Simulation summary

Crystal  Symmetry  Case  Method  Remark  Result
chalcopyrite AlCuS2  I-42d  -  AFQMC on cohesion (with the RPA's size correction)  -  cohesive energy from auxiliary-field quantum Monte Carlo 4.34 eV/atom; relative correlation contribution to the cohesive energy 39 %
Pt2NiCdO6  Cmmm  -  r²SCAN+U  -  nearest-neighbour Ni–O distance 1.88 Å; nearest-neighbour Pt–O distance 1.99 Å; nearest-neighbour Cd–O distance 2.24 Å
CaZrSiGeO7  P1  -  HSE06  -  unit cell dimension a 4.787 Å; b-axis lattice constant 5.593 Å; c lattice constant 5.590 Å; mass density 4.000 g/cm³; avg. NN distance rNN 1.764 Å
Bi2BaB4O10  P2_1/c  Bi monovacancy, 4e position (0.27, 0.65, 0.63), grown under conditions most conducive to this defect  r²SCAN with HSE06 band edges  -  E_form (EF at midgap) 2.41 eV
Zn2PdCl6  C2/c  -  HSE06  -  theoretical electronic band gap 3.2 eV
FeNiCsF6  Imma  -  r²SCAN+U  -  maximum atomic magnetic moment μ_max 4.07 Bohr magnetons; saturation magnetisation μ_0M_s 0.25 T; energy gain of the FM state over the most stable alternative spin configuration -43 meV per magnetic atom
Y4RuCu2Zn  R-3m  -  r²SCAN  -  small-sphere absorption in water over the 400–700 nm range 22 μm²/μm³; small-sphere absorption in water over the 700–1350 nm range 8.5 μm²/μm³
HfFeAs  P-62m  -  PBEsol+DMFT  not the ground state  largest local d moment surviving at long times in the paramagnet 0.998 Bohr magnetons; largest instantaneous d-shell magnetic moment 1.927 Bohr magnetons; quasiparticle mass renormalization 2.622
CsRbGa2Cl8  R-3  -  r²SCAN+rVV10  -  Cs 5p orbital occupancy per atom 6.0; mean energy of the filled cesium 5p states measured from the valence band edge -5.40 eV; Rb 4p orbital occupancy per atom 6.0; mean energy of the filled rubidium 4p states measured from the valence band edge -8.15 eV; Ga 4s orbital occupancy per atom 0.8; mean energy of the filled gallium 4s states measured from the valence band edge -7.25 eV
Ag2KCsO4  C2  ε_biax = -3% in the (001) plane  r²SCAN+D3(BJ)  -  wavenumber of the lowest-lying optical phonon at the Brillouin zone centre (negative if imaginary) 55.80 cm⁻¹; mean electronic dielectric constant ε∞ 3.918; static refractive index n(0) averaged over directions 1.979
CuYS2  P-42_1m  -  r²SCAN shifted to the HSE06 gap  -  theoretical absorption onset relative to the band gap 0.27 eV; direct-transition absorption onset at α = 10 × 10⁴ cm⁻¹ 3.08 eV; α_dir(589 nm) 0.00 per μm; theoretical maximum power conversion efficiency of a 0.5 μm thick solar cell from direct absorption 9.3 %
MoTlH2Cl8  P-1  -  r²SCAN+U+rVV10  -  avg. spin mag. moment per Mo (own + induced) 1 Bohr magnetons
BaN4  I4/mmm  wavelength: 532, thickness: 10  GGA-PBEsol  -  a* (CIE 1976 L*a*b*) -13; CIELAB b* 38; CIE 1976 a,b chroma 40; flat-surface solar absorptance 34 %; visible light transmittance of a film 10 nm thick 88 %; hyperbolic bandwidth 0.03 eV
gamma-MnO2  C2/m  for T = 300 K  r²SCAN+U  -  third- to second-order force ratio F3/F2 in percent at classical thermal displacements 12; percent of heat-carrying phonon scattering due to four-phonon processes 3; wave-like tunneling share of κL in percent 0.00
HfAg2Cs2Se4  C222  -  GGA-PBEsol  -  bulk elastic modulus 24 GPa
WCuO4  P2_1/c  -  r²SCAN+U  -  electric field gradient (EFG) Vzz at copper nuclei -16.7 ×10²¹ V/m²; EFG asymmetry parameter η at the Cu site 0.49; Cu NQCC (absolute value) 88.7 MHz; highest Cu NQR frequency 46.1 MHz; electric field gradient (EFG) Vzz at tungsten nuclei -57.6 ×10²¹ V/m²; EFG asymmetry parameter η at the W site 0.29
BaBePO4F  Cc  -  r²SCAN  signs depend on the cell's orientation  piezoelectric polarisation per unit strain, e11 0.62 C/m2; piezoelectric polarisation per unit strain, e12 0.42 C/m2; piezoelectric polarisation per unit strain, e13 0.23 C/m2; piezoelectric polarisation per unit strain, e15 -0.04 C/m2; piezoelectric polarisation per unit strain, e24 0.04 C/m2; piezoelectric polarisation per unit strain, e26 0.20 C/m2
Pm-3m TmAu(100) on I41/amd BaCu2O2(001)  -  -  r²SCAN+rVV10  this method failed a lab check: work of separation  work of interfacial separation 3.05 J/m2
MnMg6Se8  Fm-3m  for T = 300 K  r²SCAN  -  phonon frequency below which 50% of the heat is carried 56 cm⁻¹; phonon frequency below which 90% of the heat is carried 147 cm⁻¹
EuScSi2O7  C2  -  r²SCAN  -  density of states effective mass for electrons 10 mₑ; conduction band effective density of states Nc at 300 K 8.1e+20 cm^-3; ΔE to next CB (same spin) 4.27 eV; ΔE from CBM to opposite-spin CBM 3.85 eV; mh* 5.3 mₑ; mdh* 5.3 mₑ
NaCaAsO4  I-4  -  GGA-PBEsol  -  wavenumber of the lowest-lying optical phonon at the Brillouin zone centre (negative if imaginary) 113.0 cm⁻¹; mean electronic dielectric constant ε∞ 2.486; static refractive index n(0) averaged over directions 1.577; signed birefringence (nε − nω) -0.004
C16H8Cl3Cu2N4S4Se4  P-1  -  r²SCAN+rVV10  -  reflectivity (450 nm) 13 %; reflectivity (550 nm) 20 %; reflectivity (633 nm) 18 %; reflectivity (650 nm) 17 %
Pt4PdTi5  P4/mmm  -  r²SCAN  -  EFG asymmetry parameter η at the Pd site 0.00
Ni11As8  P41212  -  r²SCAN  -  reflectivity (450 nm) 47 %; reflectivity (550 nm) 54 %; reflectivity (633 nm) 58 %; reflectivity (650 nm) 59 %